Calculated properties

AlWN2 (space group P-3m1) by PET-OMat-S (machine-learned potential) -> cell volume V 37.50 Å³, number of atoms in the cell 4, volume per atom 9.376 Å³
Al₄NbZr (space group F4̄3m) by SCAN -> cell volume V 397.7 Å³, number of formula units Z 4
RbSbTe₂ (space group R3̄m) by r2SCAN -> cell volume V (hexagonal axes, Z = 3) 452.9 Å³
Sr3V2O8 (space group R-3m) by r²SCAN+rVV10 -> cell volume V (hexagonal axes) 540.1 Å³, number of formula units Z 3, volume per atom 13.85 Å³
Sc2PtAg (space group P4/mmm) by SOGGA -> cell volume V 72.58 Å³, number of formula units Z 1
VHfO₄ (space group P2₁/c) by PBEsol -> cell volume V 131.7 Å³, number of atoms in the cell 12
Au₂Nb (space group P6/mmm) by r²SCAN+D3 -> cell volume V 50.79 Å³, number of atoms in the cell 3
SnInAg (space group F4̄3m) by PBEsol -> cell volume V (12 atoms) 306.5 Å³, volume per atom 25.54 Å³
Al₂C (space group P6₃/mmc) by HISS -> cell volume V (6 atoms) 77.45 Å³, volume per atom 12.91 Å³
Ti₂NpBa₃O₉ (space group P3̄m1) by r²SCAN+U -> cell volume V 212.7 Å³, number of atoms in the cell 15
Bi₅Ga₄In (space group I4̄m2) by r²SCAN+SOC -> cell volume V 675.4 Å³, number of formula units Z 2
TaLaBa₂O₆ (space group C2/m) by HSE06 -> cell volume V (Z = 2) 321.8 Å³, volume per atom 16.09 Å³
costibite (CoSbS) by PBE -> cell volume V (Z = 2) 103.4 Å³
Cd4SeS3 (space group P-43m) by Stillinger-Weber (force field) -> cell volume V (8 atoms) 204.2 Å³, volume per atom 25.53 Å³
MoWO₆ (space group Amm2) by PBEsol -> cell volume V 223.8 Å³, number of formula units Z 2
YLa (space group P6̄m2) by LDA -> cell volume V (Z = 1) 62.83 Å³